Calculated properties

r2SCAN+rVV10 predicts that In(001) on top of 4H SiC(11-20) (remark: this method failed a lab check: work of separation) has a work of separation W<sub>sep</sub> of 1.63 J/m^2.
r2SCAN+rVV10 predicts that P42/n Nb3Si(100) on Pm-3n Nb3Ge(100) has a work of separation W<sub>sep</sub> of 4.83 J/m^2, a minimum distance across the interface d<sub>min</sub> of 2.52 Å and a work function difference (film minus the substrate) of -0.0351 eV.
r2SCAN+rVV10 predicts that Al(111) on B-terminated aluminium diboride-type ZrB<sub>2</sub>(0001) has a work of separation W<sub>sep</sub> of 3.58 J/m^2, an interfacial work of adhesion (bounded above by 2γ of the metal) of 2.06 J/m^2, a contact angle of 0 ° and an interface spacing of 1.99 Å.
r2SCAN+rVV10 gives Cu(111) on top of PtSn(10-11) a work of separation W<sub>sep</sub> of 2.53 J/m^2, a minimum distance across the interface d<sub>min</sub> of 2.37 Å and a work function difference (film minus the substrate) of 0.0347 eV.
r2SCAN+rVV10 gives I4/mmm La2O2Te(102) on R-3m Sb2Te3(0001) a work of separation W<sub>sep</sub> of 0.39 J/m^2, a minimum distance across the interface d<sub>min</sub> of 3.52 Å and an interfacial dipole of -0.76 eV.
r2SCAN+rVV10 gives tetragonal GeO<sub>2</sub>(110) on top of BaZnO<sub>2</sub>(01-12) a work of separation W<sub>sep</sub> of 1.71 J/m^2, a minimum distance across the interface d<sub>min</sub> of 1.78 Å and an interfacial dipole of 2.42 eV.
r2SCAN+rVV10 gives hexagonal MoTe<sub>2</sub>(0001) on top of NaYS<sub>2</sub>(0001) a work of separation W<sub>sep</sub> of 0.27 J/m^2, a minimum distance across the interface d<sub>min</sub> of 3.08 Å and an interfacial dipole of 0.69 eV.
r2SCAN+rVV10 predicts that C2/c LiTa3O8(010) on F-43m BeS(100) has a work of separation W<sub>sep</sub> of 1.95 J/m^2, a minimum distance across the interface d<sub>min</sub> of 1.64 Å and an interfacial dipole of -0.307 eV.
r2SCAN+rVV10 gives Ru<sub>4</sub>Si<sub>3</sub>(001) on top of CeO<sub>2</sub>(110) (remark: this method failed a lab check: work of separation) a work of separation W<sub>sep</sub> of 2.86 J/m^2.
r2SCAN+rVV10 predicts that Au(111) on top of BeS(110) (remark: this method failed a lab check: work of separation) has a work of separation W<sub>sep</sub> of 0.473 J/m^2.
r2SCAN+rVV10 gives CuPd(110) on Ti-terminated 211 MAX-type Ti<sub>2</sub>AlC(0001) (remark: this method failed its lab check) a work of separation W<sub>sep</sub> of 4.77 J/m^2, an interfacial work of adhesion (bounded above by 2γ of the metal) of 3.90 J/m^2 and a contact angle of 0 °.
r2SCAN+rVV10 predicts that Ge<sub>3</sub>N<sub>4</sub>(10-10) on top of InP(110) has a work of separation W<sub>sep</sub> of 1.65 J/m^2, a minimum distance across the interface d<sub>min</sub> of 1.72 Å and an interfacial dipole of -0.54 eV.